Computed values

r2SCAN gives a (001)-oriented surface of Ta2NbC3 (Immm, no. 71) (outermost layer half a plane of NbC, subsurface TaC) a tensile surface stress averaged over directions of 2.2 N/m.